Computed values

compound & space group & functional & absolute difference between majority- and minority-spin VBM energies [eV] & fully spin-polarised energy range at the bottom of the conduction band [eV] \\
\hline
Tl2EuP4O12 & I-4 & DFT (r2SCAN) & 4.69 & 0.05 \\
EuRbTe2O8 & C2/c & DFT (r2SCAN) & 0.30 & 2.09 \\
MnF3·3H2O & P21/c & r²SCAN+U+rVV10 & 1.52 & 1.96 \\
FeUCl6 & C2/m & r²SCAN+U+rVV10 & 1.38 & 0.91 \\
W3V5O20 & P-1 & r²SCAN+U & 1.28 & 0.03 \\
C4H12N2NiO6S2 & P21/c & r²SCAN+rVV10 & 0.48 & 2.43 \\
NpSrTl2F8 & Pmmm & r²SCAN+U & 0.44 & 0.90 \\
InCrSn2Cl8 & P-1 & r²SCAN+U+rVV10 & 0.01 & 1.05 \\
EuLiB3S6 & Cc & DFT (r2SCAN) & 2.41 & 0.09 \\
CrUO4 (chromium uranate) & Pbcn & r²SCAN+U & 1.03 & 0.46 \\
PuSb4O12 & Im-3 & r²SCAN+U & 0.00 & 0.00 \\
C14H15ClCuN2O7 & P-1 & r²SCAN+rVV10 & 0.03 & 1.08 \\
V(SO4)2 (vanadium(IV) sulfate) & P1 & r²SCAN+U & 0.55 & 0.93 \\
MnLiNaO3 & C2/m & r²SCAN+U & 0.36 & 0.85 \\
AmSb3O9 & Cmcm & DFT (r2SCAN) & 0.97 & 0.80 \\
C12H12Ag2CoN8 & P-421c & r²SCAN+rVV10 & 0.09 & 1.26 \\